First-principles data

We ran DFT-HSE06 on an interstitial Cu atom (Cuᵢ) in a-In₂O₃ (mean over sites) (remark: this method missed its lab check; a learned potential made the glass; often inside a band) and found that its vertical defect level above E_v, charge state +2 to +3 is -0.53 eV and its vertical charge transition level below the CBM, charge +2 to +3 is 2.64 eV.

When Ba2P7I (P21/m) (at 600 K) is calculated with r2SCAN+rVV10, the phonon frequency at which cumulative κ_lat reaches 50% of the total is 37 1/cm and the phonon frequency at which cumulative κ_lat reaches 90% of the total is 78 1/cm.

When ScVO₂Cl₂ (Pmm2) is calculated with SevenNet-l3i5 (machine-learned potential) (remark: doubtful: it includes the strain energy of another functional's geometry), the formation energy referenced to the Pmmn phases of ScOCl and VOCl is 2.442 meV atom⁻¹.

When rhombohedral InSe(0001) covered by hexagonal NbSi₂(0001) is calculated with r2SCAN+rVV10, the minimum distance across the interface d_min is 2.65 Å and the interfacial dipole is -0.523 eV.

We ran DFT-r2SCAN on a defect pair of an interstitial H atom and the Te vacancy (Hᵢ–V_Te) in ZnTe (F-43m) (remark: the host may rearrange around v_Te–H_i(-1); v_Te–H_i can rearrange into a lower defect; v_Te can rearrange into a lower defect) and found that its binding energy of the complex for V_Te⁰ + Hᵢ⁻ → (V_Te-Hᵢ)⁻ (positive if bound) is 1.49 eV.

We ran r2SCAN+rVV10 on the (20-1) surface of PdSeO4 (C2/c) and found that its surface energy σ is 0.91 J/m^2.

When SrCa₅S₆ (C2/m) is calculated with DFT-r2SCAN (remark: without LO-TO splitting), the top zone-centre optical mode is 272 1/cm.

We ran DFT-HSE06 on Sc2Mn2Ni3Ru (Fmmm) and found that its min. optical phonon freq. at Γ (imag. as negative) is 105.3 1/cm.

When neutral Pb on the Sn site (Pb_Sn) (site 3 of 3) in Pb₄Sn₃S₅Se₂ (Cm) (42-atom cell, from the pure elements) is calculated with DFT-PBEsol, the formation energy E_f is -0.19 eV.

We ran mBEEF on Sn-site Cd (Cd_Sn) in LiNbO3-type ZnSnO₃ (R3c) (1 in 8) and found that its net spin magnetic moment per cell is 2 μ_B and its max. atomic spin moment m_s is 0.229 μ_B.

We ran r2SCANh on TlLa16In14IrO48 (P-1) and found that its net spin moment is 0.00 μB per atom.

We ran r2SCAN+D3(BJ)-ATM on Na₂YBiO₄ (P2/m) (at 7.5 GPa) and found that its min. optical phonon freq. at Γ (imag. as negative) is 74.93 1/cm, its one-third of the trace of the high-frequency dielectric tensor is 4.250 and its orientationally averaged refractive index in the long-wavelength limit is 2.062.